DFT results

CuNi2Te4 (Fd-3m) | r2SCAN meta-GGA | unit cell volume (56 atoms) 1261 Å³ | volume per atom 22.52 Å³
C₂NbTi (#123) | PET-OMat-S (machine-learned potential) | volume of the conventional unit cell (Z = 1) 43.43 Å³ | volume per atom 10.86 Å³
AgAl₃₁As₂₄Sb₈ (#160) | r2SCAN+rVV10 | unit cell volume (hexagonal axes, Z = 3) 4664 Å³
C₄HfTaW₂ (#65) | SevenNet-l3i5 (machine-learned potential) | cell volume (Z = 2) 179.5 Å³ | volume per atom 11.22 Å³